Simulation summary

MgAgTe2 (space group Amm2) was studied in DFT (PBEsol), where its lowest optical-branch frequency at the BZ center (negative for an imaginary mode) equals 56.12 cm^-1, its electron-phonon interaction constant lambda equals 0.438 and its electron mean free path at 300 K equals 5.445 nm.
CaThBr6 (space group C2/m) was studied in HSE06+D3(BJ), where its lowest optical-branch frequency at the BZ center (negative for an imaginary mode) equals 28.48 cm^-1.
Within hybrid DFT (HSE06), ordered YIn1.5Ga1.5N4 (space group #156) is found to have a lowest optical-branch frequency at the BZ center (negative for an imaginary mode) of 32.82 cm^-1.
Within SevenNet-0 (machine-learned potential), BiK3Se4 (space group #12) (at the lattice parameters of Ag3BiSe4) is found to have a lowest optical-branch frequency at the BZ center (negative for an imaginary mode) of -53.19 cm^-1.
Within MACE-MPA-0 (machine-learned potential), InKMg2S4 (space group #121) is found to have a lowest optical-branch frequency at the BZ center (negative for an imaginary mode) of 83.25 cm^-1.
AlGaSSe2 (space group #9) (ε_biax = -4.5% in the (001) plane) was studied in hybrid DFT (HSE06), where its lowest optical-branch frequency at the BZ center (negative for an imaginary mode) equals 65.89 cm^-1.
ordered GaTe0.5S0.5 (space group #186) (under 3 GPa) was studied in HSE06+D3, where its lowest optical-branch frequency at the BZ center (negative for an imaginary mode) equals 22.32 cm^-1.
Within DFT (PBEsol), AlCo3Mn2 (space group #65) (ε_biax = +2.25% in the (100) plane) is found to have a lowest optical-branch frequency at the BZ center (negative for an imaginary mode) of 145.6 cm^-1.
TaW2Mo (space group C2/m) was studied in EAM (force field), where its lowest optical-branch frequency at the BZ center (negative for an imaginary mode) equals 105.7 cm^-1.
Within HSE06+D3(BJ), Se3Zr (space group #11) (ε_[010] = +1%, uniaxial) is found to have a lowest optical-branch frequency at the BZ center (negative for an imaginary mode) of 49.53 cm^-1.
2-MnP4 (space group P-1) was studied in DFT (PBEsol), where its lowest optical-branch frequency at the BZ center (negative for an imaginary mode) equals 160.5 cm^-1.
Within DFT (PBEsol), Cu5Sn (space group #12) (at the lattice parameters of Pt5Sn) is found to have a lowest optical-branch frequency at the BZ center (negative for an imaginary mode) of 22.35 cm^-1.